DFT results

Calculations on MgNi5Al4 in P4/mmm, no. 123 with DFT (r2SCAN) yield a nearest-neighbour Ni–Al distance of 2.43 angstrom and a nearest-neighbour Mg–Ni distance of 2.67 angstrom.

With DFT (r2SCAN), we obtain for BaCuAmS3 in Cmcm a nearest-neighbour Cu–S distance of 2.32 angstrom, a nearest-neighbour Am–S distance of 2.75 angstrom and a nearest-neighbour Ba–S distance of 3.18 angstrom.

With r2SCAN+rVV10, we obtain for Rb2PdBi2 in Cmcm, no. 63 a nearest-neighbour Pd–Bi distance of 2.75 angstrom, a nearest-neighbour Rb–Pd distance of 3.32 angstrom and a nearest-neighbour Rb–Bi distance of 3.70 angstrom.

Calculations on HfZrPd2 in Amm2, no. 38 with DFT (r2SCAN) yield a nearest-neighbour Hf–Pd distance of 2.79 angstrom and a nearest-neighbour Zr–Pd distance of 2.79 angstrom.

Calculations on Np3PuO8 in Pm-3m, no. 221 with DFT (r2SCAN) yield a nearest-neighbour Np–O distance of 2.35 angstrom and a nearest-neighbour Pu–O distance of 2.35 angstrom.

With DFT (r2SCAN), we obtain for La3SbO7 in P-1, no. 2 a nearest-neighbour Sb–O distance of 1.97 angstrom and a nearest-neighbour La–O distance of 2.32 angstrom.

Calculations on RbInTiF6 in Cm, no. 8 with r2SCAN+U yield a nearest-neighbour Ti–F distance of 1.84 angstrom, a nearest-neighbour In–F distance of 2.51 angstrom and a nearest-neighbour Rb–F distance of 2.86 angstrom.

Calculations on Ba2Sr6Ca3 in Immm, no. 71 with DFT (r2SCAN) yield a nearest-neighbour Sr–Ca distance of 3.81 angstrom and a nearest-neighbour Ba–Sr distance of 4.24 angstrom.

Calculations on KMgScTe3 in P21/m, no. 11 with r2SCAN+rVV10 yield a nearest-neighbour Mg–Te distance of 2.70 angstrom, a nearest-neighbour Sc–Te distance of 2.86 angstrom and a nearest-neighbour K–Te distance of 3.48 angstrom.

With r2SCAN+U, we obtain for YMoO3 in Pnma, no. 62 a nearest-neighbour Mo–O distance of 2.11 angstrom and a nearest-neighbour Y–O distance of 2.22 angstrom.

Calculations on Na2LiAg3Cl6 in C2/m, no. 12 with DFT (r2SCAN) yield a nearest-neighbour Li–Cl distance of 2.61 angstrom, a nearest-neighbour Ag–Cl distance of 2.73 angstrom and a nearest-neighbour Na–Cl distance of 2.76 angstrom.

Calculations on Zr3NiSb7 in Pnma with DFT (r2SCAN) yield a nearest-neighbour Ni–Sb distance of 2.59 angstrom and a nearest-neighbour Zr–Sb distance of 2.96 angstrom.

With r2SCAN+rVV10, we obtain for Cs4La6OsBr13 in P-1, no. 2 a nearest-neighbour La–Os distance of 2.71 angstrom, a nearest-neighbour La–Br distance of 3.02 angstrom and a nearest-neighbour Cs–Br distance of 3.64 angstrom.

With DFT (r2SCAN), we obtain for ZrTiMn4 in C2/m, no. 12 a nearest-neighbour Mn–Mn distance of 2.45 angstrom, a nearest-neighbour Ti–Mn distance of 2.85 angstrom and a nearest-neighbour Zr–Mn distance of 2.92 angstrom.

Calculations on C11H13BrN2O in P21, no. 4 with r2SCAN+rVV10 yield a nearest-neighbour H–N distance of 1.01 angstrom, a nearest-neighbour C–H distance of 1.08 angstrom, a nearest-neighbour C–O distance of 1.24 angstrom, a nearest-neighbour C–N distance of 1.33 angstrom, a nearest-neighbour C–C distance of 1.39 angstrom and a nearest-neighbour C–Br distance of 1.90 angstrom.

With r2SCAN+rVV10, we obtain for trigonal GeSb4Te7 a nearest-neighbour Ge–Te distance of 2.98 angstrom and a nearest-neighbour Sb–Te distance of 2.99 angstrom.

With DFT (r2SCAN), we obtain for Li2Mn3PuS6 in C2/m, no. 12 a nearest-neighbour Mn–S distance of 2.57 angstrom, a nearest-neighbour Li–S distance of 2.67 angstrom and a nearest-neighbour Pu–S distance of 2.69 angstrom.

With r2SCAN+rVV10, we obtain for Sr2Sb2Se5 in Ima2 a nearest-neighbour Sb–Se distance of 2.55 angstrom and a nearest-neighbour Sr–Se distance of 3.04 angstrom.

Calculations on NaLaRhH5 in P4/nmm, no. 129 with DFT (r2SCAN) yield a nearest-neighbour Rh–H distance of 1.67 angstrom, a nearest-neighbour La–H distance of 2.58 angstrom and a nearest-neighbour Na–H distance of 2.62 angstrom.

Calculations on Nb4FeNi in P4/mcc, no. 124 with DFT (r2SCAN) yield a nearest-neighbour Fe–Fe distance of 2.46 angstrom, a nearest-neighbour Ni–Ni distance of 2.46 angstrom and a nearest-neighbour Nb–Fe distance of 2.64 angstrom.

With r2SCAN+U, we obtain for Bi2Fe2Al2O9 in Pbam, no. 55 a nearest-neighbour Fe–O distance of 1.83 angstrom, a nearest-neighbour Al–O distance of 1.89 angstrom and a nearest-neighbour Bi–O distance of 2.12 angstrom.

With DFT (r2SCAN), we obtain for Ti2Pd3Sb in C2/m, no. 12 a nearest-neighbour Ti–Pd distance of 2.68 angstrom and a nearest-neighbour Pd–Sb distance of 2.81 angstrom.

With DFT (r2SCAN), we obtain for CuIn2S4 in Imma a nearest-neighbour Cu–S distance of 2.37 angstrom and a nearest-neighbour In–S distance of 2.48 angstrom.

With r2SCAN+U, we obtain for ZnFe(PO4)2 in P21/m, no. 11 a nearest-neighbour P–O distance of 1.51 angstrom, a nearest-neighbour Fe–O distance of 1.91 angstrom and a nearest-neighbour Zn–O distance of 1.93 angstrom.

With DFT (r2SCAN), we obtain for LaMg3Al8 in P3m1 a nearest-neighbour Al–Al distance of 2.66 angstrom, a nearest-neighbour Mg–Al distance of 3.07 angstrom, a nearest-neighbour Mg–Mg distance of 3.14 angstrom and a nearest-neighbour La–Al distance of 3.21 angstrom.

With DFT (r2SCAN), we obtain for Ba3Ca3Cr2N8 in P212121, no. 19 a nearest-neighbour Cr–N distance of 1.71 angstrom, a nearest-neighbour Ca–N distance of 2.37 angstrom and a nearest-neighbour Ba–N distance of 2.57 angstrom.

With r2SCAN+U+rVV10, we obtain for UVCl6 in C2/m a nearest-neighbour V–Cl distance of 2.47 angstrom and a nearest-neighbour U–Cl distance of 2.63 angstrom.

Calculations on CoNiPd4 in Cmmm with DFT (r2SCAN) yield a nearest-neighbour Co–Pd distance of 2.60 angstrom and a nearest-neighbour Ni–Pd distance of 2.60 angstrom.

Calculations on Ag2GeTe2Se in Cmc21, no. 36 with r2SCAN+rVV10 yield a nearest-neighbour Ge–Se distance of 2.44 angstrom, a nearest-neighbour Ge–Te distance of 2.55 angstrom and a nearest-neighbour Ag–Se distance of 2.64 angstrom.

Calculations on Cs5Fe3O6 in P212121, no. 19 with r2SCAN+U yield a nearest-neighbour Fe–O distance of 1.83 angstrom and a nearest-neighbour Cs–O distance of 2.85 angstrom.

Calculations on Mg2In5 in I4/mmm, no. 139 with DFT (r2SCAN) yield a nearest-neighbour In–In distance of 2.90 angstrom and a nearest-neighbour Mg–In distance of 3.12 angstrom.

Calculations on Cd3O2S in Cc with DFT (r2SCAN) yield a nearest-neighbour Cd–O distance of 2.19 angstrom and a nearest-neighbour Cd–S distance of 2.51 angstrom.